Computed values

Calculations on AgPbFeF$_{6}$ (space group P4$_{2}$nm, No. 102) with r2SCAN+U yield a V/N of 16 Å³/atom.
With r2SCAN, we obtain for Nb4SiC3 (space group P63/mmc) a niobium 4d density of states at the Fermi energy per eV per niobium atom of 0.58, a silicon 3p density of states at the Fermi energy per eV per silicon atom of 0.56 and a carbon 2p density of states at the Fermi energy per eV per carbon atom of 0.18.
Calculations on N at the O position ($\mathrm{N_{O}}$) in Bi$_{4}$Ta$_{2}$O$_{11}$ (space group P$\bar{1}$, No. 2) (2i site at (0.09, 0.61, 0.12), under the growth conditions most favorable for the defect) with r2SCAN with HSE06 band edges (remark: further charges may be stable) yield a formation energy with the Fermi level at midgap of 2.33 eV.
Calculations on BaAs$_{2}$ (space group P2$_{1}$/c, No. 14) with r2SCAN+rVV10 yield a ΔE$_{hull}$ of 1 meV per atom, an E$_{coh}$ of 3.77 eV per atom and a calculated density of 5.32 g/cc.